Simulation summary

When a small hole polaron in BiCuO$_{2}$ in P2$_{1}$/m, no. 11 is calculated with r²SCAN+rVV10 (remark: no self-trapped carrier was found), the trapping energy is 0.00 eV. When a small hole polaron in skutterudite As$_{3}$Ir is calculated with DFT (r2SCAN) (remark: no self-trapped carrier was found), the trapping energy is 0.00 eV. When a self-localized electron in B$_{2}$CS in I-42d, no. 122 is calculated with DFT (r2SCAN) (remark: no self-trapped carrier was found), the trapping energy is 0.00 eV. We ran DFT (r2SCAN) on a small hole polaron in DyO$_{2}$Rb in R-3m, no. 166 and found that its trapping energy is 0.49 eV, its level above valence band is 1.33 eV and its distortion energy is 0.84 eV.